Simulation summary

Crystal  Symmetry  Case  measured  Functional  Remark  Result
Ag3MgCl8  C2/m  -  -  HSE06  -  calculated minimum direct band gap 1.05 eV
Sr2MnSbO6  I4/m  -  -  r²SCAN  -  calculated energy band gap 0.4 eV
zinc-blende SnSi  -  -  -  HSE06  -  calculated energy band gap 1.1 eV
K₂NbCl₄F₂  C2/m  -  -  r2SCAN+rVV10  -  hole mass along the b-axis 34 m₀; effective mass of holes along c* 36 m₀
half-Heusler ZrPtPb  -  -  -  r²SCAN  -  energy above the hull (EAH) 0.0 meV/atom; crystal binding energy relative to isolated atoms 5.61 eV/atom; mass density 12.14 g cm⁻³; formation enthalpy with spin-orbit coupling -0.871 eV/atom
MgScYAl  F4̄3m  -  -  r²SCAN  -  elastic tensor component C44 69.93 GPa; Poisson's ratio from the Hill-averaged bulk and shear moduli 0.225; longitudinal wave velocity of the polycrystalline aggregate 5.903 km/s; polycrystalline transverse sound velocity 3.517 km/s; θD from elastic constants 408.5 K
Cs₂U₂O₅F₂  C2/m  -  -  r2SCAN+U  -  hole mass along the b-axis 14 m₀
Ca₂TmPaO₆  R3  -  -  r²SCAN  4f levels left out  calculated energy band gap 3.8 eV
NaMgAu₂In₂  P3̄m1  -  -  HSE06  -  lowest zone-center optical phonon frequency (negative if imaginary) 41.79 cm^-1
ZrMn₃Ni₁₂  P4/mmm  -  -  r²SCAN  -  ρλ along the worst axis 32.8 ×10⁻¹⁶ Ω m²; transport spin polarisation 26 %
Hf2FeIr  Fm-3m  -  -  PBEsol+DMFT  -  maximum long-time d-shell magnetic moment in the paramagnetic phase 1.026 μ_B; largest instantaneous d-electron local moment 1.890 μ_B
MgInAlTe₄  I4̄  v_Al  -  r2SCAN+rVV10 with HSE06 band edges  -  PL band width W(300 K) for electron capture by the 0 state 0.45 eV
Pd₁₂Pt₃In  P4/mmm  -  -  r²SCAN  -  magnetisation μ0M 0.15 T; spin polarization at the Fermi level -33 %
W₀.₇₅Mo₀.₂₅S₂/WSTe heterobilayer  -  -  -  r2SCAN+rVV10  -  binding energy Eb 18.3 meV/Å^2; van der Waals gap 3.68 angstrom; interface dipole (ID) 0.105 eV
RuPS  P2₁/c  spin-unpolarized  RuPS (arsenopyrite type, P21/c): density 6.04 g/cm³ (298 K, X-ray density)  r2SCAN+rVV10  -  mass density 6.01 g cm⁻³; crystal binding energy relative to isolated atoms 5.23 eV/atom
CaV₄S₈  Cm  -  -  r²SCAN  -  magnetization M 0.5 μB/atom
TaMn2Pt  P4/mmm  -  -  r2SCAN+SOC  -  orbital moment μL of Ta for spins parallel to the c axis -0.072 μ_B; μ_orb of Ta (spins ∥ [110]) -0.073 μ_B
Fm-3m LaSe(100) on R-3c AlF3(01-12)  -  -  -  r2SCAN+rVV10  -  shortest interatomic distance across the interface 2.42 angstrom; dipole-induced potential shift at the interface -2.88 eV
Mg₄La₂AuAg  Amm2  -  -  r²SCAN  -  lattice parameter along the a axis 8.189 angstrom; unit-cell parameter b 4.623 angstrom; lattice constant c 10.56 angstrom; mass density 5.646 g cm⁻³; ⟨dNN⟩ 2.865 angstrom; minimum interatomic distance 2.789 angstrom
Ti₂NbMo₂  R3̄m  -  -  r²SCAN  -  main component Vzz of the EFG tensor at Ti 0.01 ×10²¹ V/m²; main component Vzz of the EFG tensor at Nb 1.52 ×10²¹ V/m²; asymmetry parameter η of the Nb EFG tensor 0.00; modulus of the niobium nuclear quadrupole coupling e²Qq/h 11.7 MHz; position of the highest-frequency peak in the niobium NQR spectrum 1.96 MHz; main component Vzz of the EFG tensor at Mo -2.56 ×10²¹ V/m²
TiF4  C2/c  -  -  r2SCAN+rVV10  -  mean atoms-in-molecules (AIM) charge on Ti 2.50 e; mean atoms-in-molecules (AIM) charge on F -0.62 e
YPd₃Cu₂  P6/mmm  -  -  r²SCAN  -  main component Vzz of the EFG tensor at Y 4.33 ×10²¹ V/m²; asymmetry parameter η of the Y EFG tensor 0.00; main component Vzz of the EFG tensor at Pd -10.4 ×10²¹ V/m²; asymmetry parameter η of the Pd EFG tensor 0.35; modulus of the palladium nuclear quadrupole coupling e²Qq/h 167 MHz; position of the highest-frequency peak in the palladium NQR spectrum 48.8 MHz
GeO  Pca2₁  Hᵢ, under the most favorable growth conditions for the defect  -  r2SCAN+rVV10 with HSE06 band edges  further charges may be stable  defect formation energy at the valence band maximum (q = +1) 0.71 eV; defect formation energy at the valence band maximum (q = -1) 3.03 eV
La4MnOS6  P63mc  -  -  r²SCAN  -  enthalpy of formation -2.5 eV/atom